Calculated properties

According to PET-OMat-S (machine-learned potential), orthorhombic MnTaB<sub>2</sub> in Amm2 has a volume of the unit cell (8 atoms) of 80.28 Å³.
According to r2SCAN, YZrO2N in Ibca has a cell volume (80 atoms) of 1118 Å³ and a volume per atom of 13.97 Å³.
At the LDA level, orthorhombic AlCd<sub>2</sub>AsN<sub>4</sub> in Pmn2<sub>1</sub> shows a cell volume (16 atoms) of 201.9 Å³.
According to HSE06, monoclinic AuYSrSe<sub>3</sub> in P2<sub>1</sub>/m has a volume of the conventional unit cell of 313.3 Å³ and a number of atoms in the cell of 12.
At the PET-OMAD-S (machine-learned potential) level, trigonal SiGe<sub>2</sub> in P3m1 shows a volume of the unit cell of 261.0 Å³ and a number of atoms in the cell of 12.
At the r2SCAN level, tetragonal Al<sub>3</sub>In<sub>2</sub>N<sub>5</sub> in I-4m2 shows a volume of the unit cell of 246.0 Å³ and a number of formula units Z of 2.
According to PBEsol, trigonal PbScIO<sub>6</sub> in P312 has a conventional cell volume of 132.3 Å³ and a number of formula units Z of 1.
At the AM05 level, tetragonal Al<sub>4</sub>AgCuNi<sub>6</sub> in I4/mmm shows a cell volume V of 284.4 Å³, a number of formula units Z of 2 and a volume per atom of 11.85 Å³.
According to HSE06, orthorhombic Ru<sub>6</sub>WTi<sub>5</sub> in Immm has a unit cell volume of 343.1 Å³ and a number of formula units Z of 2.
According to PBEsol, RbFeF4 in P4/mmm has a unit cell volume (6 atoms) of 96.72 Å³ and a volume per atom of 16.12 Å³.
At the r2SCAN level, La2MgAs2 in P4/mbm shows a conventional cell volume of 261.4 Å³ and a number of formula units Z of 2.
At the PET-OMat-S (machine-learned potential) level, rhombohedral Sn<sub>4</sub>ZnSe<sub>5</sub> in R-3m shows a unit-cell volume (hexagonal axes, Z = 3) of 779.6 Å³ and a volume per atom of 25.99 Å³.
According to r2SCAN, orthorhombic InY<sub>2</sub>Ge<sub>2</sub> in Cmmm has a cell volume V of 234.4 Å³ and a number of atoms in the cell of 10.
According to PBE, hexagonal lithium chloride in P6<sub>3</sub>mc has a volume of the conventional unit cell (4 atoms) of 84.84 Å³.
At the AM05 level, chalcopyrite silver aluminium sulfide in I-42d shows a cell volume V (Z = 4) of 336.8 Å³.
At the rVV10 level, orthorhombic MnCrO<sub>2</sub>F<sub>2</sub> in Cmmm shows a volume of the unit cell (Z = 2) of 131.2 Å³ and a volume per atom of 10.93 Å³.
According to r2SCAN, Ni3PtZn4 in Pmmm has a volume of the conventional unit cell of 98.32 Å³ and a number of formula units Z of 1.
At the PBEsol+D3(BJ) level, β-gallium selenide in P6<sub>3</sub>/mmc shows a volume of the conventional unit cell of 184.5 Å³, a number of atoms in the cell of 8 and a volume per atom of 23.07 Å³.
According to r2SCAN+rVV10, monoclinic NbAlInTe<sub>5</sub> in P2<sub>1</sub> has a unit cell volume of 2113 Å³ and a number of formula units Z of 8.
According to PET-OMat-S (machine-learned potential), L12 Pd<sub>3</sub>Fe has a unit-cell volume of 58.76 Å³ and a number of formula units Z of 1.
According to SevenNet-l3i5+D3(BJ) (machine-learned potential), monoclinic cesium tetrafluoroarsenate(III) in C2 has a cell volume of 257.2 Å³, a number of atoms in the cell of 12 and a volume per atom of 21.44 Å³.
At the r2SCAN level, trigonal ZnMn<sub>3</sub>SeTe<sub>3</sub> in P3m1 shows a cell volume V (8 atoms) of 237.8 Å³.
At the MACE-MPA-0 (machine-learned potential) level, monoclinic ordered Si<sub>2.5</sub>Sn<sub>1.5</sub>C in Cm shows a conventional cell volume (20 atoms) of 376.4 Å³ and a volume per atom of 18.82 Å³.
At the LDA level, monoclinic InSbS in C2/m shows a unit cell volume of 331.2 Å³ and a number of formula units Z of 4.
According to r2SCAN, cubic Rh<sub>2</sub>FeMg in Fm-3m has a unit cell volume (16 atoms) of 221.8 Å³.
At the HSE06 level, orthorhombic CdGePAs in I2<sub>1</sub>2<sub>1</sub>2<sub>1</sub> shows a volume of the unit cell of 381.8 Å³ and a number of atoms in the cell of 16.
According to HSEsol, orthorhombic ordered VPdGe<sub>0.5</sub>Si<sub>0.5</sub> in Pmc2<sub>1</sub> (remark: doubtful) has a volume of the unit cell (12 atoms) of 172.8 Å³ and a volume per atom of 14.40 Å³.
According to r2SCAN, rhombohedral CaSr<sub>2</sub>P<sub>2</sub>O<sub>8</sub> in R-3m has a conventional cell volume (hexagonal axes, 39 atoms) of 484.0 Å³.
According to PBEsol, rhombohedral GaIn<sub>3</sub>As<sub>4</sub> in R3m has a unit cell volume (hexagonal axes) of 644.9 Å³ and a number of formula units Z of 3.
According to MACE-MPA-0 (machine-learned potential), Al4InP2Sb3 in Imm2 has a unit cell volume of 534.9 Å³ and a number of atoms in the cell of 20.
According to MACE-MPA-0 (machine-learned potential), tetragonal CoPd<sub>2</sub>Hf in P4/mmm has a volume of the unit cell (4 atoms) of 60.77 Å³.
At the MACE-MPA-0 (a learned potential that was trained on PBE), at its own relaxed structure and not DFT's level, L12 Pd<sub>3</sub>Lu shows a cell volume (4 atoms) of 69.40 Å³.